When Ag2AuGeS4 (space group I-42m) is calculated with r2SCAN, the N(EF) including spin-orbit coupling is 0.82 per eV per atom.

We ran r2SCAN on Ca2Au7Al3 (space group P2/m) and found that its N(EF) including spin-orbit coupling is 0.38 per eV per atom.

We ran r2SCAN on MgAu6In (space group Amm2) and found that its N(EF) including spin-orbit coupling is 0.30 per eV per atom.

When RhPt2Zn3 (space group P4/mmm) is calculated with r2SCAN, the N(EF) including spin-orbit coupling is 0.20 per eV per atom and the cohesion energy calculated with SO coupling is 3.88 eV/atom.